First-principles data

YAl7N8 [Cm] by DFT (r2SCAN) -> conduction-band effective mass along b 0.29 m₀, effective electron mass at 16° to the ab-plane normal 0.30 m₀, me* at 16° from a 0.32 m₀
Sr4Nb2O9 [P63/m] by DFT (r2SCAN) -> electron effective mass in the ab plane 2.9 m₀, electron effective mass along [001] 4.8 m₀
CsPBr3 [P-1] by r²SCAN+rVV10 -> electron effective mass at 17° from the b axis 0.76 m₀, electron mass 23° off the [101] direction 1.2 m₀, electron mass 14° off the [11−1] direction 2.1 m₀
C12H14N6Ni [P-1] by r²SCAN+rVV10 -> electron effective mass at 5° from the b axis 1.4 m₀, effective electron mass at 18° to the ab-plane normal 1.8 m₀, me* at 18° from a 4.4 m₀
ordered MoSe0.5S1.5 [P3m1] by r²SCAN+rVV10 -> electron effective mass in the ab plane 0.45 m₀
C19H16N2O [P-1] by r²SCAN+rVV10 -> effective electron mass at 16° to the a* axis 5.1 m₀, electron effective mass m* along a direction tilted 12° from the reciprocal axis b* 17 m₀, electron effective mass in a direction tilted 18 degrees from the c axis 20 m₀
Mg6CoVO8 [P4/mmm] by r²SCAN+U -> electron effective mass along [001] 5.3 m₀
BiAuOS [P21] by DFT (r2SCAN) -> conduction-band effective mass along b 0.35 m₀, electron effective mass along the a axis 0.55 m₀, conduction-band effective mass normal to the (001) plane 6.5 m₀